Formula & Space group & Functional & Total spin moment [μB/formula unit] \\
\hline
Th$_2$S$_3$F$_2$ & Ia$\bar{3}$d, No. 230 & DFT-r2SCAN & 0.00 \\